Simulation summary

Rb2PbSeSO6 (#166); DFT (r2SCAN); conventional cell volume (hexagonal axes, Z = 6) 1210 Å³; volume per atom 18.33 Å³
Hf2TiRh9 (#164); r2SCAN+SOC; conventional cell volume 175.9 Å³; number of formula units Z 1
CdI2-type SiS2 (#164); PET-MAD-S 1.6+D3(BJ) (machine-learned potential); conventional cell volume 53.65 Å³; number of formula units Z 1
ZrPtSe4 (P2/m); PBE+D3(BJ); conventional cell volume (Z = 1) 132.7 Å³
Pr2NiAs2 (#194); DFT (r2SCAN); conventional cell volume 231.0 Å³; number of atoms in the cell 10; volume per atom 23.10 Å³
α-W; GFN1-xTB (tight binding); conventional cell volume 34.16 Å³; number of atoms in the cell 2
NbTeSe (#44); DFT-PBEsol; conventional cell volume (12 atoms) 310.0 Å³
K3FeO4 (#121); DFT-PBE; conventional cell volume 311.0 Å³; number of formula units Z 2
Ag2PbGeSe4 (#82); DFT-PBEsol; conventional cell volume 446.5 Å³; number of formula units Z 2; volume per atom 27.91 Å³
Zn5STe4 (#160); hybrid DFT (HSE06); conventional cell volume (hexagonal axes) 814.2 Å³; number of formula units Z 3
YNiP (#194); DFT (r2SCAN); conventional cell volume 100.9 Å³; number of formula units Z 2
Fe3GaSi2 (#164); DFT (r2SCAN); conventional cell volume 63.60 Å³; number of atoms in the cell 6